| Formula | Symmetry | System | Theory | Remark | Result | lab value |
|---|---|---|---|---|---|---|
| HfZrRuN3 | P3m1 | - | r²SCAN | - | ρ_calc 10.35 g cm⁻³; mean nearest-neighbor separation 2.202 Å; lattice parameter a 3.263 Å; unit-cell edge length c 7.183 Å; mean bond length between the Ru site and its 6 nearest neighbours 2.159 Å | - |
| Be4SiN4 | P-43m | - | r²SCAN | - | ρ_calc 3.06 g cm⁻³; formation energy ΔEcp relative to the most competing phases 129 meV per atom; crystal binding energy relative to isolated atoms 5.51 eV per atom | - |
| CsCu2S2 | I4/mmm | - | r²SCAN | - | ρ_calc 4.99 g cm⁻³; formation energy ΔEcp relative to the most competing phases -9 meV per atom; crystal binding energy relative to isolated atoms 3.58 eV per atom; density of states at the Fermi level 0.61 per eV per atom | - |
| EuPt4B | P6/mmm | - | r²SCAN | - | ρ_calc 15.8 g cm⁻³ | - |
| Sc3GaO6 | R-3 | - | r²SCAN | - | ρ_calc 4.39 g cm⁻³; formation energy ΔEcp relative to the most competing phases 11 meV per atom; crystal binding energy relative to isolated atoms 6.58 eV per atom | - |
| amorphous In79Ga14W7 oxide | - | - | r2SCAN+rVV10 | a learned potential made the glass | volumetric mass density 6.743 g cm⁻³; elastic modulus 109.392 GPa; average number of nearest neighbors per cation 5.561; mean nearest-neighbour bond distance 2.112 Å; ΔEf -1.865 eV per atom | - |
| Rb3Cd7TlIn3Sb13 | R3m | - | r2SCAN+rVV10 | - | ρ_calc 5.95 g cm⁻³; formation energy ΔEcp relative to the most competing phases 12 meV per atom; crystal binding energy relative to isolated atoms 2.41 eV per atom | - |
| Sr6Rh | Pnma | - | r2SCAN+D3 | - | ρ_calc 3.14 g cm⁻³; formation energy ΔEcp relative to the most competing phases -15 meV per atom; density of states at the Fermi level 0.64 per eV per atom | - |
| melt-quenched amorphous Si-Al-La-O (cation ratio Si:Al:La = 75:16:9) | - | - | a learned potential | - | volumetric mass density 2.647 g cm⁻³; number of atoms per unit volume 67.543 atoms/nm³; coordination number averaged over all cations 4.265 | - |
| rhombohedral BaCeO3 | R-3c | - | r2SCAN+U | - | ρ_calc 6.29 g cm⁻³; formation energy ΔEcp relative to the most competing phases -36 meV per atom | BaCeO3 (perovskite type, Pnma): density 6.355 g/cm³ (X-ray cell volume) |
| TaVCN | R-3m | - | r²SCAN | - | ρ_calc 10.73 g cm⁻³; mean nearest-neighbor separation 2.115 Å; lattice parameter a 3.048 Å; unit-cell edge length c 29.75 Å; mean bond length between the V site and its 6 nearest neighbours 2.109 Å | - |
| Nd3Ni2Al5 | P4/mbm | - | r²SCAN | - | ρ_calc 5.67 g cm⁻³; formation energy ΔEcp relative to the most competing phases 37 meV per atom; density of states at the Fermi level 0.22 per eV per atom | - |
| ZnIn2TeS3 | P3m1 | - | r2SCAN+rVV10 | - | ρ_calc 4.89 g cm⁻³; formation energy ΔEcp relative to the most competing phases 125 meV per atom; crystal binding energy relative to isolated atoms 3.30 eV per atom; density of states at the Fermi level 0.16 per eV per atom | - |
| Y2VSbO7 | Imma | - | r2SCAN+U | - | ρ_calc 5.74 g cm⁻³; formation energy ΔEcp relative to the most competing phases 28 meV per atom | - |
| melt-quenched amorphous Ta-Ti-Bi-Te-O (cation ratio Ta:Ti:Bi:Te = 31:31:17:21) | - | - | r2SCAN+rVV10 | a learned potential made the glass | density d 6.43 g cm⁻³ | - |
| Li2ZnBr2Cl2 | Cmm2 | - | r²SCAN | - | ρ_calc 2.939 g cm⁻³; mean nearest-neighbor separation 2.348 Å; lattice parameter a 7.993 Å; unit cell dimension b 8.257 Å; unit-cell edge length c 5.307 Å; average distance from Br to its 3 nearest neighbors 2.500 Å | - |
| Ni4Co3V9C36Cl32 | P1 | - | r2SCAN+rVV10 | - | ρ_calc 2.95 g cm⁻³; formation energy ΔEcp relative to the most competing phases 17 meV per atom; crystal binding energy relative to isolated atoms 5.57 eV per atom | - |
| CrMnB8 | P2/m | - | r²SCAN | - | ρ_calc 4.42 g cm⁻³; formation energy ΔEcp relative to the most competing phases 0 meV per atom; crystal binding energy relative to isolated atoms 5.85 eV per atom; density of states at the Fermi level 0.09 per eV per atom | - |
| Cu2MnHfS4 | Pmc2_1 | - | r2SCAN+rVV10 | - | ρ_calc 5.65 g cm⁻³; formation energy ΔEcp relative to the most competing phases -4 meV per atom; crystal binding energy relative to isolated atoms 4.89 eV per atom | - |
| Th2Fe3Pd15 | P4/mmm | - | r²SCAN | - | ρ_calc 11.54 g cm⁻³; formation energy ΔEcp relative to the most competing phases 30 meV per atom; crystal binding energy relative to isolated atoms 4.82 eV per atom; density of states at the Fermi level 0.36 per eV per atom | - |
| CaLaTeSe | P4mm | 4:4 superlattice | r²SCAN | - | ρ_calc 5.236 g cm⁻³; mean nearest-neighbor separation 3.048 Å; lattice parameter a 4.421 Å; unit-cell edge length c 25.03 Å; average distance from Se to its 6 nearest neighbors 3.086 Å; average distance from Te to its 6 nearest neighbors 3.169 Å | - |